DFT results

Q: What does SevenNet-0 (machine-learned potential) give for Fe2Co4InPb (space group R-3m, #166)?
A: The unit-cell volume (hexagonal axes, Z = 3) is 326.4 Å³ and the volume per atom is 13.60 Å³.

Q: What does PBEsol give for Li2In2SeS3 (space group C2)?
A: The unit cell volume is 371.2 Å³ and the number of formula units Z is 2.

Task: estimate the PBE result for Rh2Pt6B (space group Fm-3m, #225).
Answer: cell volume (36 atoms) 527.8 Å³

Q: What does PBEsol give for ordered In0.5Al0.5Sb (space group R3m, #160)?
A: The volume of the conventional unit cell (hexagonal axes, 12 atoms) is 382.5 Å³ and the volume per atom is 31.88 Å³.

Q: What does r2SCAN give for SrMo2O4 (space group P-1, #2)?
A: The volume of the conventional unit cell (14 atoms) is 180.0 Å³ and the volume per atom is 12.86 Å³.

Q: What does r2SCANh give for Na2Zn7Sn2As8 (space group P-4m2, #115)?
A: The cell volume V (Z = 1) is 422.2 Å³.

Q: What does PET-OMAD-S (machine-learned potential) give for Y3PbC (space group Pm-3m, #221)?
A: The unit cell volume (5 atoms) is 114.6 Å³ and the volume per atom is 22.91 Å³.

Task: estimate the PBE+U result for LiBaVF6 (space group P-31c, #163).
Answer: unit cell volume 280.6 Å³ and number of atoms in the cell 18